Calculated properties

Pd6GeSb in P4/mmm by r2SCAN meta-GGA => reflectivity for light of wavelength 450 nm 64 %, reflectivity for light of wavelength 550 nm 68 %, reflectivity for light of wavelength 633 nm 67 %, reflectivity for light of wavelength 650 nm 66 %
a-Y2O3–ZrO2–SiO2 (53.8 mol% Y2O3, 29.2 mol% ZrO2, 16.9 mol% SiO2) by r2SCAN meta-GGA (remark: a learned potential made the glass) => ε(0) 19.766
amorphous Co81Nb14Al5 by r2SCAN meta-GGA (remark: a learned potential made the glass) => specific heat capacity in the harmonic approximation at 100 K 0.224 J/(g K), specific heat capacity in the harmonic approximation at 150 K 0.299 J/(g K), specific heat capacity in the harmonic approximation at 200 K 0.337 J/(g K), specific heat capacity in the harmonic approximation at 250 K 0.358 J/(g K), specific heat capacity in the harmonic approximation at room temperature 0.371 J/(g K), specific heat capacity in the harmonic approximation at 400 K 0.384 J/(g K)
Na2SrPbI6 in R3 by DFT (PBEsol) => static dielectric constant κ 9.2